Simulation summary

formula  symmetry  case  method  remark  heat of formation [eV atom⁻¹]  measured
Ce2S2Cl5  Cmmm  -  DFT-PBEsol  -  -1.56  -
HfTi2Ag3  P4/mmm  -  PET-OMat-S (machine-learned potential)  -  0.08  -
hexagonal lutetium borate  P6̄2c  -  DFT (r2SCAN)  -  -3.26  -
TaNb12Bi3  Pmmm  -  DFT (r2SCAN)  -  -0.05  -
tetragonal La₂Er₂In₂O  I4/mmm  -  DFT-PBEsol  -  -1.21  -
Ta4Nb5Pd  P4/mmm  -  DFT (r2SCAN)  -  -0.05  -
Pb4Te3I2  C2/m  -  r2SCAN+rVV10  -  -0.55  -
rhombohedral bismuth selenide  R3̄m  -  BEEF-vdW, with its ensemble's spread  -  -0.39  formation enthalpy = -0.2906 eV/atom
AlC2N  R3m  -  hybrid DFT (HSE06)  -  0.08  -
Al0.5Y0.5B2  P6/mmm  random alloy  DFT (r2SCAN)  The cell didn't keep the structure that is given, since its atoms moved up to 0.9 Å from their sites, so its values are those of a distorted form  -0.28  -
rhombohedral Rb₃CeAc₃O₈  R3̄m  -  DFT (r2SCAN)  -  -2.92  -
tetragonal Ti₃Ru₂Ir  P4/mmm  -  DFT (r2SCAN)  -  -0.86  -
triclinic C₁₈H₁₆CoN₆O₂S₂  P1̄  -  r2SCAN+rVV10  -  -0.10  -
Ga3Al5N8  P1  P1 order with 50% unlike pairs  DFT-PBEsol  -  -1.18  -
orthorhombic Y₃Ir₆P₅  Pmmn  -  DFT (r2SCAN)  -  -1.07  -
tetragonal ScTi₂N₃  I4/mmm  -  DFT (r2SCAN)  -  -2.00  -
monoclinic MnPdRuO₆  C2/c  -  r2SCAN+U  -  -1.15  -
monoclinic Li₂Ga₂SiS₆  Cc  -  hybrid DFT (HSE06)  -  -1.03  -
cubic iridium monoboride  F4̄3m  -  HSEsol  -  0.08  -
rhombohedral MgSc₃Ru₆Ni₂  R3m  -  PET-OMat-S (machine-learned potential)  -  -0.29  -
Ba4Sn2O  P21/m  -  DFT (r2SCAN)  -  -1.31  -
trigonal WMoCo₈Al₂  P3m1  -  hybrid DFT (HSE06)  doubtful  -0.07  -
Zn2PN3  Cmc21  -  DFT (r2SCAN)  -  -0.54  -
YCu2GeP  I4mm  -  PET-OMat-S (machine-learned potential)  -  -0.58  -